Q: What does r2SCAN+rVV10 give for La₂I₃Br₃ (space group P-6, No. 174)?
A: The volume of the conventional unit cell is 277.4 Å³ and the number of formula units Z is 1.

Task: estimate the GAM result for LuBaP₂O₈ (space group P-3m1, No. 164).
Answer: unit cell volume 196.0 Å³ and number of formula units Z 1

Task: estimate the r2SCAN meta-GGA result for AlIrTiCa (space group P4/nmm, No. 129).
Answer: volume of the unit cell 138.7 Å³ and number of atoms in the cell 8

Q: What does PET-OMAD-S (machine-learned potential) give for Ru₂P (space group Fm-3m, No. 225)?
A: The conventional cell volume (12 atoms) is 164.7 Å³.

Task: estimate the r2SCAN meta-GGA result for ZrSiC₂ (space group P3m1, No. 156).
Answer: cell volume (4 atoms) 53.47 Å³

Q: What does PET-OMat-S (machine-learned potential) give for Mo₄TaNi (space group Cmmm, No. 65)?
A: The volume of the unit cell (Z = 2) is 186.1 Å³.

Q: What does r2SCAN meta-GGA give for ordered LiI₀.₅Br₀.₅ (space group I-42d, No. 122)?
A: The volume of the conventional unit cell (16 atoms) is 460.5 Å³.

Task: estimate the DFT (PBEsol) result for rocksalt LaSb (space group Fm-3m, No. 225).
Answer: unit cell volume 268.4 Å³ and number of formula units Z 4